Calculated properties

Calculations on YAuF6 (Pna21, orthorhombic) with r²SCAN yield an E_form of -2.83 eV per atom.
Calculations on substitutional Ga on the Al site (Ga_Al) (next to 4 Al, 4 Nb and 4 Ti) in Ti3NbMoAl3 (P4mm, tetragonal) (on 1 of 12 sublattice sites) with vdW-DF-cx yield a density of states within about 0.4 eV of the Fermi energy of 0.941 states/eV per atom.